Calculated properties

## 10H-PbI2
r²SCAN+D3(BJ) results
cell volume V (Z = 5): 644.5 Å³

## body-centered cubic Ru
PBE results
unit cell volume (2 atoms): 28.51 Å³